First-principles data

Experimentally, CoO (Fm-3m) has a standard entropy of 52.97 J/(mol K) (298.15 K) and a heat capacity of 55.2 J/(mol K) (298.15 K).
Q: What does harmonic phonons (r2SCAN+U, with PBEsol+U's Born charges) give for cubic CoO (No. 225)?
A: The ratio of upper to lower edge of the lowest phonon band gap (r2SCAN+U, 1 if no gap) is 1, the vibrational zero-point energy at the r2SCAN+U level is 55.0 meV/atom, the r2SCAN+U vibrational entropy S_vib at 298 K is 41.4 J/(mol K) and the C_V at 298 K (harmonic, r²SCAN+U) is 41.6 J/(mol K).

Q: What does r2SCAN give for Pd4B (No. 15)?
A: The formation energy relative to the convex hull is 0.0 meV/atom, the E_coh is 4.76 eV atom⁻¹, the total DOS at the Fermi energy is 0.28 per eV per atom, the bare electronic specific heat coefficient γ is 3.30 mJ/(mol K²) and the D_calc is 10.66 g/cm^3.

Q: What does r2SCAN, harmonic, at constant volume give for Ti2Al4C5 (No. 166)?
A: The r2SCAN harmonic phonon heat capacity at 298 K is 185 J/(mol K).

Task: estimate the r2SCAN+U result for Co3B7O13I (No. 161).
Answer: entropy of lattice vibrations at 50 K 17 J/(mol K), entropy of lattice vibrations at 100 K 65 J/(mol K), entropy of lattice vibrations at 200 K 178 J/(mol K), entropy of lattice vibrations at 298 K 288 J/(mol K), entropy of lattice vibrations at 600 K 576 J/(mol K) and entropy of lattice vibrations at 1000 K 845 J/(mol K)

Task: estimate the PBEsol+DMFT result for Hf3Pd2Al3 (No. 189).
Answer: Sommerfeld coefficient γ 11.112 mJ/(mol K²)

Q: What does r2SCAN give for Zr5Al3N (No. 193)?
A: The formation energy relative to the convex hull is 52 meV/atom, the E_coh is 5.69 eV atom⁻¹, the total DOS at the Fermi energy is 0.62 per eV per atom, the bare electronic specific heat coefficient γ is 13.23 mJ/(mol K²) and the D_calc is 5.53 g/cm^3.

Q: What does r2SCAN+rVV10 give for Eu2YbAsCl3 (No. 123)?
A: The formation energy relative to the convex hull is 50 meV/atom, the E_coh is 4.30 eV atom⁻¹, the total DOS at the Fermi energy is 0.14 per eV per atom, the bare electronic specific heat coefficient γ is 2.38 mJ/(mol K²), the D_calc is 5.54 g/cm^3 and the ΔH_f (incl. SOC) is -2.280 eV atom⁻¹.

Q: What does r2SCAN+U give for ZnFeGaO4 (No. 74)?
A: The C_V at 50 K is 14.0 J/(mol K), the C_V at 100 K is 47.6 J/(mol K), the C_V at 200 K is 103.6 J/(mol K), the C_V at 298 K is 133.7 J/(mol K), the C_V at 600 K is 162.4 J/(mol K) and the C_V at 1000 K is 170.1 J/(mol K).

Q: What does r2SCAN+rVV10 give for RhAuSb6 (C2/m)?
A: The formation energy relative to the convex hull is 80 meV/atom, the E_coh is 3.46 eV atom⁻¹, the total DOS at the Fermi energy is 0.50 per eV per atom, the bare electronic specific heat coefficient γ is 9.36 mJ/(mol K²), the D_calc is 7.98 g/cm^3 and the ΔH_f (incl. SOC) is -0.160 eV atom⁻¹.

Task: estimate the r2SCAN+rVV10 result for GeTe2 (No. 122).
Answer: 300 K volume 34.14 Å3/atom, density at room temperature 5.31 g/cm^3, static bulk modulus B_0 12 GPa, 0 K bulk modulus 12 GPa, 300 K bulk modulus 11 GPa and heat capacity at constant pressure (T = 300 K) 72.3 J/(mol K)

Task: estimate the r2SCAN+rVV10 result for BaBi3 (Cmcm).
Answer: formation energy relative to the convex hull 78 meV/atom, E_coh 3.00 eV atom⁻¹, total DOS at the Fermi energy 0.53 per eV per atom, bare electronic specific heat coefficient γ 5.04 mJ/(mol K²), D_calc 8.82 g/cm^3 and ΔH_f (incl. SOC) -0.548 eV atom⁻¹

Task: estimate the r2SCAN result for YZnSn (No. 194).
Answer: C_V at 50 K 28.5 J/(mol K), C_V at 100 K 54.9 J/(mol K), C_V at 200 K 68.7 J/(mol K), C_V at 298 K 72.0 J/(mol K), C_V at 600 K 74.1 J/(mol K) and C_V at 1000 K 74.7 J/(mol K)

Q: What does r2SCAN, harmonic, at constant volume give for Sc3NiC4 (No. 71)?
A: The r2SCAN harmonic phonon heat capacity at 298 K is 144.8 J/(mol K).

Task: estimate the PBEsol+DMFT result for TiBr2I (No. 40).
Answer: Sommerfeld coefficient γ 23.736 mJ/(mol K²)

Q: What does r2SCAN give for RbEu2F8 (C2/m)?
A: The entropy of lattice vibrations at 50 K is 32 J/(mol K), the entropy of lattice vibrations at 100 K is 99 J/(mol K), the entropy of lattice vibrations at 200 K is 226 J/(mol K), the entropy of lattice vibrations at 298 K is 319 J/(mol K), the entropy of lattice vibrations at 600 K is 499 J/(mol K) and the entropy of lattice vibrations at 1000 K is 638 J/(mol K).

Q: What does PBEsol+DMFT give for cubic perovskite BaMoO3?
A: The Sommerfeld coefficient γ is 8.530 mJ/(mol K²).

Task: estimate the r2SCAN result for V6CrFe (Cmmm).
Answer: formation energy relative to the convex hull 20 meV/atom, E_coh 4.55 eV atom⁻¹, total DOS at the Fermi energy 0.76 per eV per atom, bare electronic specific heat coefficient γ 14.40 mJ/(mol K²) and D_calc 6.76 g/cm^3

Q: What does r2SCAN give for NbNi12Si3 (No. 123)?
A: The formation energy relative to the convex hull is 15 meV/atom, the E_coh is 5.15 eV atom⁻¹, the total DOS at the Fermi energy is 0.22 per eV per atom, the bare electronic specific heat coefficient γ is 8.2 mJ/(mol K²) and the D_calc is 8.45 g/cm^3.

Q: What does r2SCAN give for pyrite-type PdN2 (Pa-3)?
A: The entropy of lattice vibrations at 50 K is 3.6 J/(mol K), the entropy of lattice vibrations at 100 K is 15.0 J/(mol K), the entropy of lattice vibrations at 200 K is 39.6 J/(mol K), the entropy of lattice vibrations at 298 K is 60.0 J/(mol K), the entropy of lattice vibrations at 600 K is 103.2 J/(mol K) and the entropy of lattice vibrations at 1000 K is 138.3 J/(mol K).

Q: What does PBEsol+DMFT give for Nb2GaC (No. 166)?
A: The Sommerfeld coefficient γ is 4.684 mJ/(mol K²).

Task: estimate the r2SCAN result for ZnGa (No. 63).
Answer: formation energy relative to the convex hull 50 meV/atom, E_coh 2.11 eV atom⁻¹, total DOS at the Fermi energy 0.27 per eV per atom, bare electronic specific heat coefficient γ 1.26 mJ/(mol K²) and D_calc 7.01 g/cm^3

Q: What does r2SCAN give for Cu2Sb with 2/8 substitution of Sb atoms by Zn?
A: The volumetric change from elements to compound is -8.07 %, the ΔH_f is 0.0524 eV/atom and the E_hull (compound itself excluded from the hull) is 0.070 eV/atom.

Q: What does r2SCAN give for Fe2Pd6Pt (No. 14)?
A: The formation energy relative to the convex hull is 67 meV/atom, the E_coh is 4.51 eV atom⁻¹, the total DOS at the Fermi energy is 0.56 per eV per atom, the bare electronic specific heat coefficient γ is 11.97 mJ/(mol K²), the D_calc is 11.87 g/cm^3 and the ΔH_f (incl. SOC) is -0.105 eV atom⁻¹.

Task: estimate the r2SCAN+U result for CoMnAlO4 (No. 91).
Answer: entropy of lattice vibrations at 50 K 2.8 J/(mol K), entropy of lattice vibrations at 100 K 18.2 J/(mol K), entropy of lattice vibrations at 200 K 63.0 J/(mol K), entropy of lattice vibrations at 298 K 107.1 J/(mol K), entropy of lattice vibrations at 600 K 209.3 J/(mol K) and entropy of lattice vibrations at 1000 K 293.3 J/(mol K)